| crystal | symmetry | system | method | remark | formation energy [eV per atom] |
|---|---|---|---|---|---|
| Mg3Al2O6 | R3m | - | DFT-PBEsol | - | -2.78 |
| V3Cr4W | Im-3m, #229 | - | DFT-r2SCAN | - | 0.06 |
| PoSe2 | Pbca | - | HSE06+D3 | - | 0.05 |
| TiZnGaAl | Pmmm, #47 | - | DFT-r2SCAN | - | -0.42 |
| Sc2Te2S | Fddd, #70 | - | r²SCAN+rVV10 | - | -1.68 |
| Zr2Se3Te | Cm | - | DFT-r2SCAN | doubtful: it includes the strain energy of another functional's geometry | -1.44 |
| Mn5Fe2Pt3 | P4/mmm, #123 | - | PET-OMat-S (machine-learned potential) | doubtful: it relaxed to a cell whose proportions differ from the given one's by over 8% | -0.15 |
| Ru0.5Co1.5MnSn | Fm-3m, #225 | randomly mixed alloy | DFT-r2SCAN | - | -0.13 |
| RbZnVF6 | Imma, #74 | - | r²SCAN+U | - | -3.01 |
| Rb2PdBrCl3 | Amm2, #38 | - | r²SCAN+rVV10 | - | -1.58 |
| Ca2Co3Ag | R-3m, #166 | - | MACE-MPA-0 (machine-learned potential) | - | 0.09 |
| Ti3BiTe | P21/m, #11 | - | DFT-r2SCAN | - | -0.46 |